Calculated properties

formula & space group & system & method & result \\
\hline
monoclinic CaC$_{2}$-III & - & - & the study of doping limits (r2SCAN+rVV10, against HSE06's band edges) & higher of the two doping limits, each measured into the gap from its band edge 2.78 eV \\
SrPd2SiP & I4mm & - & r2SCAN meta-GGA & Re(ε) at 633 nm -2.8; ε″(633 nm) 12 \\
La$_{3}$SbS$_{6}$ & Cmc2$_{1}$, orthorhombic & conduction electrons & r2SCAN + SOC & absolute Seebeck coefficient S(T = 900 K) at doping level N = 1e+18 cm⁻³ -699 μV K⁻¹; absolute Seebeck coefficient S(T = 900 K) at doping level N = 1e+19 cm⁻³ -502 μV K⁻¹ \\
C8H7BaNO5 & P-1 & - & r2SCAN+rVV10 & energy above hull (E$_{hull}$) 126 meV atom⁻¹; cohesion energy 5.31 eV/atom; density 2.52 g/cm3 \\
Ba$_{2}$RhPaO$_{6}$ & Fm-3m, cubic & - & r2SCAN meta-GGA & ⟨q$_{Bader}$⟩(Ba) 1.59 e; ⟨q$_{Bader}$⟩(Rh) 1.40 e; ⟨q$_{Bader}$⟩(Pa) 2.81 e; ⟨q$_{Bader}$⟩(O) -1.23 e \\
K$_{5}$V$_{3}$F$_{14}$ & Cccm, orthorhombic & - & HSE06 hybrid DFT & computed smallest direct gap 3.40 eV \\
YbAuIn$_{2}$ & Cmcm, orthorhombic & - & r2SCAN meta-GGA & stiffness coefficient c$_{44}$ 41.7 GPa; stiffness coefficient c$_{55}$ 55.9 GPa; stiffness coefficient c$_{66}$ 26.5 GPa \\
C$_{7}$H$_{11}$KO$_{9}$S & P-1, triclinic & - & r2SCAN+rVV10 & average volume per atom 9.6 Å^3/atom \\